Within DFT (r2SCAN), the magnesium platinum germanide Mg2Pt2Ge [#15] is found to have a density of states at the Fermi energy including spin-orbit interaction of 0.36 per eV per atom.

Within r²SCAN+rVV10, I-42m Zr3GeO8(001)/P-3m1 CaCd2P2(0001) is found to have a W_sep of 0.52 J/m² and a shortest interfacial contact distance of 2.40 angstrom.

Within r²SCAN with HSE06 band edges, O incorporated on the Sb sublattice in titanium palladium aluminum antimonide Ti2Pd2AlSb [#122] (in the growth regime where the defect forms most readily) (remark: further charges may be stable) is found to have a defect formation energy at the valence band maximum (q = 0) of 5.53 eV, a defect formation energy at the valence band maximum (q = -1) of 5.87 eV, a defect formation energy at the valence band maximum (q = -2) of 6.50 eV and a defect formation energy at the valence band maximum (q = -3) of 7.40 eV.

intermetallic ScMg2Rh2 [#65] was studied in DFT (r2SCAN), where its mean Bader effective charge QB of Sc equals 1.56 e, its mean Bader effective charge QB of Mg equals 1.29 e and its mean Bader effective charge QB of Rh equals -2.07 e.